| formula | symmetry | case | functional | cubic-to-harmonic force ratio in percent at classical thermal displacements | percentage contribution of four-phonon processes to the scattering of heat-carrying phonons | Wigner coherence term as a percentage of total κL |
|---|---|---|---|---|---|---|
| hexagonal In2SrN2 | P6_3/mmc | evaluated at temperature T = 300 K | r²SCAN | 17 | 6 | 1 |
| monoclinic SbOSe | C2 | evaluated at temperature T = 600 K | r²SCAN+rVV10 | 26 | 17 | 13 |
| rhombohedral Ag4GeP10 | R3m | evaluated at temperature T = 600 K | r²SCAN | 25 | 23 | 21 |
| hexagonal Mo3Zn2O8 | P6_3mc | evaluated at temperature T = 600 K | r²SCAN+U | 18 | 8 | 11 |
| Zr3SnO8 | P-43m | at 300 K | r²SCAN | 12 | 11 | 16 |
| r-BN | R3m | at 600 K | r²SCAN+rVV10 | 13 | 16 | 0.00 |